{"compound": "NiBa2F6", "space_group": "P-3m1, #164", "method": "PBEsol", "remark": "other calculations of this phase find no net moment", "magnetic moment [μB per formula unit]": 2.00}
{"compound": "Mg3NaRbO4", "space_group": "Cm, #8", "method": "r2SCAN", "magnetic moment [μB per formula unit]": 0.00}
{"compound": "ZrSc3O6", "space_group": "P21/m, #11", "method": "r2SCAN", "magnetic moment [μB per formula unit]": 0.00}
{"compound": "Mg2VRh5B2", "space_group": "P4/mbm", "method": "r²SCAN+rVV10", "remark": "the magnetic order is undecided", "magnetic moment [μB per formula unit]": 0.00}